Compound & Space group & Method & Remark & Magnetic moment [μB/formula unit] \\
\hline
intermetallic Cu$_3$Cd$_2$Ga & R$\bar{3}$m & r2SCAN & - & 0.00 \\
Y$_4$BiTe$_3$ (yttrium bismuth telluride) & I4/mmm & r²SCAN+D4 & - & 0.00 \\
SrGeTeO$_6$ & P312 & HSE06 & - & 0.00 \\
Ce2Co5B2 & P63/mmc & r2SCAN & - & 0.00 \\
Cs$_2$BaMg$_2$(CO$_3$)$_4$ & P$\bar{3}$m1 & HSE06+D3 & - & 0.00 \\
intermetallic Ru$_7$Co & P$\bar{6}$m2 & r²SCAN+rVV10 & other calculations of this phase find no net moment & 1.74 \\
hexagonal Sc$_3$In & P6$_3$/mmc & r2SCAN & - & 1.9 \\
Tl$_2$CdSnS$_4$ (thallium cadmium tin sulfide) & I$\bar{4}$2m & r²SCAN+rVV10 & - & 0.00 \\
PbPdF$_4$ (lead palladium fluoride) & P4$_2$/mmc & r2SCAN & - & 0.00 \\
intermetallic Fe$_2$PtPd$_9$ & P4/mmm & WC & another spin order may be lower & 9.15 \\
strontianite (strontium carbonate) & Pnma & r2SCAN & - & 0.00 \\
KCaReO$_5$ (potassium calcium rhenium oxide) & P4/nmm & r2SCAN & - & 0.00 \\
LaRu$_2$SiC & Cmcm & r2SCAN & - & 0.00 \\
Tl$_2$NiMnO$_6$ (thallium nickel manganese oxide) & R3 & r²SCAN+U & - & 5.0 \\
Mg$_2$HfTa$_3$N$_6$ (magnesium hafnium tantalum nitride) & P6$_3$/mcm & r2SCAN & - & 0.00 \\
intermetallic ZrNbSn & I4/mmm & r2SCAN & - & 0.00 \\